DFT results

formula & functional & result \\
\hline
IrO$_{2}$(110) grown on tetragonal BaTiO$_{3}$(100) & r²SCAN+rVV10 & shortest interfacial contact distance 1.91 Å; interface dipole 0.597 eV \\
TaN(10$\bar{1}$1) [P$\bar{6}$m2] grown on Bi$_{2}$Al$_{4}$O$_{9}$(010) & r²SCAN+rVV10 & shortest interfacial contact distance 2.03 Å; interface dipole 0.87 eV \\
FeCo(110) grown on ZnAl$_{2}$O$_{4}$(110) & r²SCAN+rVV10 & shortest interfacial contact distance 1.84 Å; interface dipole 0.0515 eV \\
Cu$_{2}$GeTe$_{3}$(010) grown on Sb$_{2}$Se$_{3}$(100) & r²SCAN+rVV10 & shortest interfacial contact distance 2.51 Å; interface dipole 0.13 eV \\
P41212 SiO2(100) on Pmc21 ScAlN2(110) [wurtzite (10-10)] & r²SCAN+rVV10 & shortest interfacial contact distance 1.71 Å \\
Fm-3m CoSi2(110) on Fm-3m MgO(100) & r²SCAN+rVV10 & shortest interfacial contact distance 2.21 Å; interface dipole 1.57 eV \\
Au(111) grown on KTbS$_{2}$(0001), lattice match 3 & r²SCAN+rVV10 & shortest interfacial contact distance 3.32 Å; interface dipole 2.99 eV \\
Pd$_{7}$Se$_{4}$(100) grown on Cu$_{2}$CdSnS$_{4}$(103) & r²SCAN+rVV10 & shortest interfacial contact distance 2.36 Å \\
Pm-3m NiAl(110) on Pmn21 Cu3AsS4(010) & r²SCAN+rVV10 & shortest interfacial contact distance 2.20 Å; interface dipole -0.22 eV \\
I4/mcm CuAl2(110) on P-3m1 CaCd2Sb2(0001) & r²SCAN+rVV10 & shortest interfacial contact distance 2.76 Å; interface dipole 0.33 eV \\
CuAl$_{2}$(101) grown on YScO$_{3}$(001) & r²SCAN+rVV10 & shortest interfacial contact distance 1.79 Å; interface dipole 2.27 eV \\
Fm-3m Pb(100) on Pm-3m SrTiO3(100) & r²SCAN+rVV10 & shortest interfacial contact distance 2.52 Å; interface dipole -0.183 eV \\
NbGa$_{3}$(001) grown on HfS$_{2}$(0001) & r²SCAN+rVV10 & shortest interfacial contact distance 2.51 Å; interface dipole -0.72 eV \\
Pnma ZrPtGe(100) on Fm-3m RbI(110) & r²SCAN+rVV10 & shortest interfacial contact distance 2.86 Å \\
Ta(110) grown on Li$_{3}$N(10$\bar{1}$0) & r²SCAN+rVV10 & shortest interfacial contact distance 1.98 Å; interface dipole 3.68 eV \\
Im-3m Fe(100) on P-4m2 InGaSb2(001) [zincblende (100)] & r²SCAN+rVV10 & shortest interfacial contact distance 2.48 Å; interface dipole -0.58 eV \\
PdTe(10$\bar{1}$0) grown on RbTmS$_{2}$(10$\bar{1}$4) & r²SCAN+rVV10 & shortest interfacial contact distance 3.43 Å; interface dipole 0.65 eV \\
Pbam Bi2Al4O9(100) on Cmc21 Bi2SiO5(100), fit 2 & r²SCAN+rVV10 & shortest interfacial contact distance 1.81 Å; interface dipole -1.50 eV \\
Pm-3m HoHg(111) on R-3 NiTiO3(0001) & r²SCAN+rVV10 & shortest interfacial contact distance 2.22 Å; interface dipole -0.57 eV \\
TiSi(110) grown on YCrO$_{3}$(100) & r²SCAN+rVV10 & shortest interfacial contact distance 1.70 Å; interface dipole 0.42 eV \\
NiSi(111) grown on hexagonal MoTe$_{2}$(0001) & r²SCAN+rVV10 & shortest interfacial contact distance 2.40 Å; interface dipole 0.23 eV \\
ZrB$_{2}$(10$\bar{1}$1) grown on ZnO$_{2}$H$_{2}$(001) & r²SCAN+rVV10 & shortest interfacial contact distance 1.46 Å; interface dipole 0.00 eV \\
Zr$_{3}$Al$_{3}$C$_{5}$(0001) grown on Rb$_{2}$SnCl$_{6}$(111) & r²SCAN+rVV10 & shortest interfacial contact distance 2.17 Å; interface dipole -1.00 eV \\
SiO$_{2}$(101) [I$\bar{4}$2d] grown on As$_{2}$O$_{5}$(101), lattice match 2 & r²SCAN+rVV10 & shortest interfacial contact distance 1.68 Å \\
P6/mmm LaCu2(10-11) on R-3m NaInS2(10-14) & r²SCAN+rVV10 & shortest interfacial contact distance 2.29 Å; interface dipole -0.62 eV \\
Pt(111) grown on GaS(0001), lattice match 2 & r²SCAN+rVV10 & shortest interfacial contact distance 2.29 Å; interface dipole 1.28 eV \\
Im-3m Li(110) on P63/mmc BaAgP(10-10) & r²SCAN+rVV10 & shortest interfacial contact distance 2.40 Å; interface dipole 0.01 eV \\
Fm-3m Pd(100) on Pa-3 ZnSe2(100) & r²SCAN+rVV10 & shortest interfacial contact distance 2.36 Å; interface dipole -0.08 eV \\
cubic NbN(100) grown on Si$_{2}$CN$_{4}$(100) & r²SCAN+rVV10 & shortest interfacial contact distance 1.78 Å; interface dipole -2.00 eV \\
Sc$_{4}$C$_{3}$(100) grown on triclinic HfZrO$_{4}$(001) [baddeleyite (001)] & r²SCAN+rVV10 & shortest interfacial contact distance 1.99 Å \\
C2/m Hf2Te(001) on I41md NbAs(001) & r²SCAN+rVV10 & shortest interfacial contact distance 2.67 Å \\
Pd$_{20}$Te$_{7}$(01$\bar{1}$2) grown on NaInS$_{2}$(10$\bar{1}$4) & r²SCAN+rVV10 & shortest interfacial contact distance 2.35 Å; interface dipole 0.39 eV \\